{"compound": "Au2In", "space_group": "No. 194", "method": "PET-OMAD-S (machine-learned potential)", "unit cell volume (Z = 2) [Å³]": 111.9}
{"compound": "Cd4SSeTe2", "space_group": "No. 121", "method": "PBEsol+D3(BJ)+U", "unit cell volume [Å³]": 466.7, "number of atoms in the cell": 16}
{"compound": "wittichenite BiCu3S3", "method": "PBEsol", "remark": "it relaxed far from the starting structure", "unit cell volume [Å³]": 493.6, "number of atoms in the cell": 28}
{"compound": "BaAg2SiO3Se", "space_group": "No. 35", "method": "r2SCAN", "unit cell volume (Z = 4) [Å³]": 572.8}
{"compound": "Y2IrGa3", "space_group": "No. 8", "method": "PBEsol", "unit cell volume (Z = 2) [Å³]": 230.4}
{"compound": "Nowotny–Juza LiMgAs", "method": "PBEsol", "volume of the conventional unit cell [Å³]": 233.0, "number of formula units Z": 4}
{"compound": "EuZn2P2", "space_group": "P-3m1", "method": "HSE06", "unit-cell volume [Å³]": 101.5, "number of formula units Z": 1}
{"compound": "MgFeSb", "space_group": "No. 129", "method": "r2SCAN", "cell volume [Å³]": 116.3, "number of atoms in the cell": 6}
{"compound": "Al2SiO5", "space_group": "No. 15", "method": "rigid-ion Morse (force field)", "unit cell volume (Z = 4) [Å³]": 271.6, "volume per atom [Å³]": 8.487}
{"compound": "Al5Y", "space_group": "P4/mmm", "method": "r2SCAN+SOC", "volume of the unit cell (6 atoms) [Å³]": 113.3}
{"compound": "kagome-staircase Ni3V2O8", "method": "HSE06+D3", "remark": "D3 may have made this false", "unit cell volume [Å³]": 543.4, "number of formula units Z": 4, "volume per atom [Å³]": 10.45}
{"compound": "TiCoCuSi", "space_group": "No. 216", "method": "r2SCAN+rVV10", "cell volume (Z = 4) [Å³]": 190.4}
{"compound": "InTh2N3", "space_group": "No. 156", "method": "r2SCAN", "unit cell volume [Å³]": 119.5, "number of atoms in the cell": 6, "volume per atom [Å³]": 19.92}
{"compound": "Hf2TaMoSi2", "space_group": "No. 26", "method": "PBEsol", "unit cell volume [Å³]": 200.0, "number of formula units Z": 2}
{"compound": "Sc4Te3SeCl4", "space_group": "Fmm2", "method": "rev-vdW-DF2", "cell volume (Z = 4) [Å³]": 1318}
{"compound": "LaCdSb2", "space_group": "No. 129", "method": "r2SCAN", "volume of the conventional unit cell [Å³]": 226.4, "number of atoms in the cell": 8}
{"compound": "V5Mn3", "space_group": "No. 123", "method": "PBEsol", "cell volume V [Å³]": 94.22, "number of formula units Z": 1}
{"compound": "InAl3Sb2As2", "space_group": "No. 8", "method": "HSE06", "cell volume V (16 atoms) [Å³]": 437.2}
{"compound": "InAgBr2", "space_group": "R3m", "method": "PBEsol", "volume of the conventional unit cell (hexagonal axes, Z = 3) [Å³]": 423.2, "volume per atom [Å³]": 35.27}
{"compound": "Pb3Se2Te", "space_group": "Immm", "method": "PET-OMAD-S (machine-learned potential)", "conventional cell volume (12 atoms) [Å³]": 361.5}
{"compound": "MnNbVSe4", "space_group": "Cm", "method": "r2SCAN", "volume of the unit cell (Z = 2) [Å³]": 285.6}
{"compound": "MnNi", "space_group": "No. 123", "method": "r2SCAN0", "volume of the unit cell (2 atoms) [Å³]": 25.78, "volume per atom [Å³]": 12.89}
{"compound": "Li3Y3ZrTe8", "space_group": "No. 166", "method": "r2SCAN+rVV10", "unit-cell volume (hexagonal axes, 45 atoms) [Å³]": 1332}
{"compound": "ScLuO3", "space_group": "No. 167", "method": "SCAN", "volume of the conventional unit cell (hexagonal axes) [Å³]": 399.4, "number of formula units Z": 6}